First-principles data

r2SCAN+rVV10 shifted to the HSE06 gap run on LiGeSbTe3 (space group P3m1) finished: refractive index at long wavelengths = 5.00, electronic permittivity = 25.0, refractive index at 589 nm = 6.71, birefringence at long wavelengths = 0.452, birefringence at 589 nm = 2.034, onset of direct absorption at 1 per μm = 1.19 eV
r2SCAN shifted to the HSE06 gap run on HfCrFeAl (space group F-43m) finished: refractive index at long wavelengths = 4.36, electronic permittivity = 19.0, refractive index at 589 nm = 6.30, onset of direct absorption at 1 per μm = 1.70 eV, calculated onset above band gap = 0.47 eV, onset of direct absorption at 10 per μm = 2.07 eV
r2SCAN shifted to the HSE06 gap run on orthorhombic TiDy2O5 finished: refractive index at long wavelengths = 1.97, electronic permittivity = 3.90, refractive index at 589 nm = 2.01, birefringence at long wavelengths = 0.022, birefringence at 589 nm = 0.024, Abbe number = 39
r2SCAN+U shifted to the HSE06 gap run on BaMgNiF7 (space group P21/c) finished: refractive index at long wavelengths = 1.59, electronic permittivity = 2.52, refractive index at 589 nm = 1.62, birefringence at long wavelengths = 0.083, birefringence at 589 nm = 0.095, Abbe number = 27
r2SCAN shifted to the HSE06 gap run on RaPdF6 (space group R-3m) finished: refractive index at long wavelengths = 1.71, electronic permittivity = 2.91, refractive index at 589 nm = 1.74, birefringence at long wavelengths = 0.039, birefringence at 589 nm = 0.041, Abbe number = 34
r2SCAN shifted to the HSE06 gap run on TaSrRbO4 (space group No. 11) finished: refractive index at long wavelengths = 1.67, electronic permittivity = 2.79, refractive index at 589 nm = 1.69, birefringence at long wavelengths = 0.064, birefringence at 589 nm = 0.068, Abbe number = 46
r2SCAN+rVV10 shifted to the HSE06 gap run on C6H5N3 (space group P21/m) finished: refractive index at long wavelengths = 1.88, electronic permittivity = 3.53, refractive index at 589 nm = 1.96, birefringence at long wavelengths = 0.784, birefringence at 589 nm = 0.904, Abbe number = 15
r2SCAN shifted to the HSE06 gap run on Li2PbPuS4 (space group P2/m) finished: refractive index at long wavelengths = 2.87, electronic permittivity = 8.26, refractive index at 589 nm = 2.78, birefringence at long wavelengths = 0.431, birefringence at 589 nm = 0.319, onset of direct absorption at 1 per μm = 0.86 eV
r2SCAN+rVV10 shifted to the HSE06 gap run on rock-salt BaSe (space group Fm-3m) finished: refractive index at long wavelengths = 2.19, electronic permittivity = 4.78, refractive index at 589 nm = 2.31, Abbe number = 11, onset of direct absorption at 1 per μm = 3.04 eV, calculated onset above band gap = 0.23 eV; vs measured: refractive index 2.268 (B1, at 589 nm), electronic permittivity 4.97 (rock-salt)
r2SCAN shifted to the HSE06 gap run on Pb3GeO5 (space group P21) finished: refractive index at long wavelengths = 2.21, electronic permittivity = 4.89, refractive index at 589 nm = 2.31, birefringence at long wavelengths = 0.069, birefringence at 589 nm = 0.083, Abbe number = 17
r2SCAN shifted to the HSE06 gap run on CuNd2RbS4 (space group No. 63) finished: refractive index at long wavelengths = 2.37, electronic permittivity = 5.64, refractive index at 589 nm = 2.54, birefringence at long wavelengths = 0.146, birefringence at 589 nm = 0.216, onset of direct absorption at 1 per μm = 3.02 eV
r2SCAN+rVV10 shifted to the HSE06 gap run on Tl2ReI2Br4 (space group C2/m) finished: refractive index at long wavelengths = 2.37, electronic permittivity = 5.62, refractive index at 589 nm = 2.59, birefringence at long wavelengths = 0.019, birefringence at 589 nm = 0.030, onset of direct absorption at 1 per μm = 2.54 eV